Calculated properties

Q: What does r2SCAN+rVV10 give for SrLa2SnN (space group P4/mmm, no. 123)?
A: The E_f is -1.12 eV atom⁻¹.

Task: estimate the r2SCAN+U result for Mn2MoO5 (space group I4_1/amd, no. 141).
Answer: E_f -1.95 eV atom⁻¹

Q: What does rVV10 give for Ti3Ni4Ge4 (space group Immm, no. 71) (remark: doubtful: it includes the strain energy of another functional's geometry)?
A: The E_f is -0.45 eV atom⁻¹.

Task: estimate the revPBE result for CsB3O5 (space group P212121).
Answer: E_f -2.30 eV atom⁻¹

Q: What does r2SCAN+rVV10 give for K2NdHoTe4 (space group P2/m, no. 10)?
A: The E_f is -1.66 eV atom⁻¹.

Task: estimate the MACE-MPA-0 (machine-learned potential) result for TiPtAuZn (space group I-4m2, no. 119) (remark: doubtful: it relaxed to a cell whose proportions differ from the given one's by over 8%).
Answer: E_f -0.53 eV atom⁻¹

Task: estimate the r2SCAN+rVV10 result for LiTl2HgBr5 (space group Cmc2_1, no. 36).
Answer: E_f -0.98 eV atom⁻¹

Q: What does r2SCAN give for WPd5Au4 (space group P4/mmm, no. 123)?
A: The E_f is -0.08 eV atom⁻¹.